Calculated properties

r²SCAN predicts that Hf2TiN4 (space group Cmc21) has a magnetic moment of 0.00 μB/formula unit.
r²SCAN gives NaLiPu2S4 (space group Cmcm) a magnetic moment of 0.00 μB/formula unit.
r²SCAN predicts that Hf2InB (space group P63/mmc) has a magnetic moment of 0.00 μB/formula unit.
r²SCAN gives Fr2MoOCl5 (space group I4mm) (remark: other calculations of this phase find no net moment) a magnetic moment of 1.00 μB/formula unit.
HSE predicts that GaAlO3 (space group Pna21) has a magnetic moment of 0.00 μB/formula unit.
MVS predicts that Co4Cu (space group I4/m) has a magnetic moment of 7.37 μB/formula unit.
r2SCAN+rVV10 gives PaOI3 (space group Cmcm) a magnetic moment of 0.00 μB/formula unit.
r²SCAN gives CrIr3 (space group P63/mmc) a magnetic moment of 0.93 μB/formula unit.
r²SCAN predicts that Mg5HgGa3Al (space group R3m) has a magnetic moment of 0.00 μB/formula unit.
r2SCAN+rVV10 gives BaAgAs (space group P63/mmc) a magnetic moment of 0.00 μB/formula unit.
HSE gives CeZrSbO6 (space group P312) (remark: another spin order may be lower) a magnetic moment of 1.00 μB/formula unit.
r2SCAN+rVV10 gives Sr3NiO4 (space group Cmcm) a magnetic moment of 0.00 μB/formula unit.
PW91 predicts that CoPd (space group P-6m2) has a magnetic moment of 2.20 μB/formula unit.
SOGGA gives Co3Ga (space group I4/mmm) a magnetic moment of 4.00 μB/formula unit.
GGA-PBEsol gives HgPbMn2Te4 (space group C2/m) (remark: another spin order may be lower) a magnetic moment of 8.19 μB/formula unit.
PBEsol+SOC gives MnRuBi4 (space group P2/m) (remark: not the ground state) a magnetic moment of 2.34 μB/formula unit.
r²SCAN gives HfTiTc (space group Cmcm) a magnetic moment of 0.00 μB/formula unit.
GGA-PBEsol gives SrVNiAs2 (space group I-4m2) (remark: other calculations of this phase find no net moment) a magnetic moment of 1.01 μB/formula unit.
r²SCAN gives CaBeSi (space group I41md) a magnetic moment of 0.00 μB/formula unit.
r²SCAN gives TlLaHf2S6 (space group Pmc21) a magnetic moment of 0.00 μB/formula unit.
LDA gives TiNbCo4Ag2 (space group P-4m2) a magnetic moment of 0.42 μB/formula unit.
r²SCAN gives KMnNiF6 (space group Imma) (remark: other calculations of this phase find no net moment) a magnetic moment of 2.00 μB/formula unit.
r²SCAN gives KCu2Mo2Cl9 (space group P1) a magnetic moment of 0.00 μB/formula unit.
rev-vdW-DF2 predicts that Lu2NCl2 (space group P-3m1) has a magnetic moment of 0.00 μB/formula unit.